{"formula": "tetragonal Ir2RhTa", "sg": "P4/mmm, No. 123", "xc": "DFT-PBEsol", "unit cell volume [Å³]": 57.99, "number of formula units Z": 1, "volume per atom [Å³]": 14.50}
{"formula": "rhombohedral H4SnNCl3", "sg": "R3, No. 146", "xc": "DFT-HSE06", "unit cell volume (hexagonal axes, Z = 3) [Å³]": 566.0, "volume per atom [Å³]": 20.96}
{"formula": "monoclinic La2C2I", "sg": "C2/c, No. 15", "xc": "DFT-r2SCAN", "conventional cell volume [Å³]": 482.4, "number of formula units Z": 4, "volume per atom [Å³]": 24.12}
{"formula": "Fe2PtPd", "sg": "Cmmm", "xc": "DFT-r2SCAN", "volume of the conventional unit cell [Å³]": 110.4, "number of formula units Z": 2}